DFT results

Pnma GeSe(100) on I4/mmm Ca4Sb2O(001) | r²SCAN+rVV10 | work of interfacial separation 0.68 J/m² | shortest distance across the interface 2.90 Å | interface dipole potential step ΔV 0.58 eV
Rh$_{8}$ScY$_{3}$ in R3m, No. 160, neutral Rh vacancy, Wyckoff position 9b (0.17, 0.83, 0.4), in the Rh-rich limit | r²SCAN | defect formation energy (no ionic relaxation) 2.41 eV | variation of the total magnetic moment 0.0 μ_B
Ga$_{3}$Ge$_{2}$IrSc$_{3}$ in P$\bar{6}$2m, No. 189 | r²SCAN | V/N 17.3 Å3/atom
La$_{6}$RhSn$_{2}$(10$\bar{1}$0) surface in P$\bar{6}$2m, No. 189, 7.3 Å thick film | GGA-PBEsol | calculated band gap 0.00 eV
P6/mmm YCu5(10-10) on Pmn21 Cu3PSe4(010) | r²SCAN+rVV10 | shortest distance across the interface 2.29 Å | interface dipole potential step ΔV -1.40 eV
CuSc$_{2}$Se$_{4}$ in Fd$\bar{3}$m, No. 227 | r²SCAN+rVV10 | enthalpy of formation -1.41 eV atom⁻¹
Sc2SSe2 in Immm, +3% biaxial strain in the (001) plane, other dimensions held | MS0 | strain energy 19.09 meV/atom | average in-plane stress (σ$_{xx}$ + σ$_{yy}$)/2 (tensile > 0) 4.516 GPa
AlO$_{0.6}$N$_{0.6}$–single-layer MoTe$_{2}$ interface | r²SCAN with hybrid band edges (remark: a learned potential made the glass; this method failed its lab check) | conduction band offset (AlO0.6N0.6 relative to MoTe2) 1.166 eV | valence band offset (MoTe2 relative to AlO0.6N0.6) 2.157 eV
BaTcO3 in P63mc | r²SCAN | V/N 13.8 Å3/atom
tetragonal CoSn$_{2}$(101)/W(100) [Pm$\bar{3}$n] junction | r²SCAN+rVV10 | work of interfacial separation 3.42 J/m² | shortest distance across the interface 2.51 Å | ΔΦ (CoSn$_{2}$ relative to W) -0.75 eV
CrRu$_{6}$Ti$_{5}$ in Immm, No. 71 | r²SCAN | chromium site moment 2.59 μ_B
gamma-AlTi, under +2.4% shear between [001] and [110] | r²SCAN | lowest q = 0 optical phonon frequency ν$_{opt}$ (minus sign if imaginary) 273.9 cm-1